First-principles data

Task: estimate the r²SCAN-L result for Si substituting for As (Si_As) (4-fold site) in LaCoNiAs2 (Cmme) (on 1 of 12 sublattice sites).
Answer: density of states within about 0.4 eV of the Fermi level 0.644 states/eV per atom

Task: estimate the DFT-LDA result for Ti4GeN3 (P63/mmc).
Answer: density of states within about 0.4 eV of the Fermi level 0.462 states/eV per atom

Task: estimate the rVV10 result for Cd substituting for Al (Cd_Al) (site 1 of 3) in Sr2MgIn3Al4 (P-4m2) (on 1 of 16 sublattice sites).
Answer: density of states within about 0.4 eV of the Fermi level 0.295 states/eV per atom

Q: What does HSE06 hybrid DFT give for HgSnBiAs (I212121)?
A: The density of states within about 0.4 eV of the Fermi level is 0.116 states/eV per atom.

Task: estimate the r2SCAN meta-GGA result for a neutral Ni-on-Sb antisite (Ni_Sb) (4-fold site) in La2IrNi4Sb3 (P-4m2) (30-atom simulation cell).
Answer: density of states within about 0.4 eV of the Fermi level 0.843 states/eV per atom

Task: estimate the DFT-LDA result for Ag substituting for Ti (Ag_Ti) in TiAl2 (Cmmm) (8.33% Ag substitution).
Answer: density of states within about 0.4 eV of the Fermi level 0.493 states/eV per atom

Task: estimate the DFT (PBEsol) result for Nb2WVS8 (Cmmm).
Answer: density of states within about 0.4 eV of the Fermi level 0.608 states/eV per atom, spin polarisation near the Fermi level 6.22 % and largest spin moment on one atom 0.532 μB

Q: What does HSE06 hybrid DFT give for Pt2AgAuGa4 (Pm)?
A: The density of states within about 0.4 eV of the Fermi level is 0.215 states/eV per atom.

Task: estimate the HSE06 hybrid DFT result for Ir substituting for Rh in Rh2CuGe (Fm-3m) (1 in 16).
Answer: density of states within about 0.4 eV of the Fermi level 0.266 states/eV per atom

Task: estimate the r²SCAN+SOC result for CuBiTe (C2/c).
Answer: density of states within about 0.4 eV of the Fermi level 0.270 states/eV per atom

Task: estimate the r2SCAN meta-GGA result for Ba4BiO6 (R-3c) (+2.4% biaxial strain in the (10-10) plane).
Answer: density of states within about 0.4 eV of the Fermi level 0.235 states/eV per atom, energy relative to the unstrained cell 9.051 meV/atom and mean in-plane stress, positive in tension 3.011 GPa

Q: What does r²SCAN+SOC give for ordered Sr0.5Ca0.5LaPd2As2 (C2/m)?
A: The density of states within about 0.4 eV of the Fermi level is 0.310 states/eV per atom.

Q: What does HSE06 hybrid DFT give for Pd5Cu4 (I4/mmm)?
A: The density of states within about 0.4 eV of the Fermi level is 0.448 states/eV per atom.

Q: What does rev-vdW-DF2 give for a neutral Mg-on-Ga antisite (Mg_Ga) in SrMgGaGe2 (I-4m2) (25-atom simulation cell)?
A: The density of states within about 0.4 eV of the Fermi level is 0.351 states/eV per atom.

Task: estimate the r2SCAN meta-GGA result for Mo substituting for Mn (Mo_Mn) in MnFeAs (F-43m) (on 1 of 8 sublattice sites) (remark: doubtful).
Answer: density of states within about 0.4 eV of the Fermi level 0.558 states/eV per atom, spin polarisation near the Fermi level 87.60 %, net spin moment of the cell 15 μB and largest spin moment on one atom 3.541 μB

Task: estimate the vdW-DF-cx result for a neutral Pt vacancy defect (Vac_Pt) in TiPtAu (I4mm) (27-atom simulation cell) (remark: doubtful: the average over energy may be far from the value at the Fermi level itself, and can even change the other way).
Answer: density of states within about 0.4 eV of the Fermi level 0.500 states/eV per atom